According to r2SCAN+rVV10, a bilayer of Ta2AgF12 (remark: this method failed a lab check: normal stiffness) has an interlayer normal stiffness of 49.7 GPa/nm.
According to r2SCAN+rVV10, a bilayer of GeSe (remark: this method failed a lab check: normal stiffness) has an interlayer normal stiffness of 84.4 GPa/nm.
At the r2SCAN+rVV10 level, bilayer CrP2S7 shows an interlayer normal stiffness of 32.0 GPa/nm, a shear stiffness K_s of 6.84 GPa/nm and a vertical separation Δz from the lower layer's top atom to the upper layer's bottom atom of 2.69 Å.
At the r2SCAN+rVV10 level, a bilayer of GeP2S6 shows an interlayer normal stiffness of 56.4 GPa/nm, a shear stiffness K_s of 12.5 GPa/nm and a vertical separation Δz from the lower layer's top atom to the upper layer's bottom atom of 3.21 Å.
At the r2SCAN+rVV10 level, a bilayer of RbCSO3F3 (remark: this method failed a lab check: normal stiffness) shows an interlayer normal stiffness of 8.21 GPa/nm.
At the r2SCAN+rVV10 level, a bilayer of ReSeS shows an interlayer normal stiffness of 54.2 GPa/nm, a shear stiffness K_s of 13.9 GPa/nm and a vertical separation Δz from the lower layer's top atom to the upper layer's bottom atom of 2.605 Å.
According to r2SCAN+rVV10, a bilayer of Au2S has an interlayer normal stiffness of 69.3 GPa/nm, a shear stiffness K_s of 6.6 GPa/nm and a vertical separation Δz from the lower layer's top atom to the upper layer's bottom atom of 1.619 Å.
At the r2SCAN+rVV10 level, a bilayer of AlSe shows an interlayer normal stiffness of 39.6 GPa/nm, a shear stiffness K_s of 10.2 GPa/nm and a vertical separation Δz from the lower layer's top atom to the upper layer's bottom atom of 3.37 Å.